First-principles data

In3GaN4 in P-43m by rSCAN (remark: doubtful: it includes the strain energy of another functional's geometry) -> energy of mixing from GaN and InN in the F-43m structure 33.85 meV/atom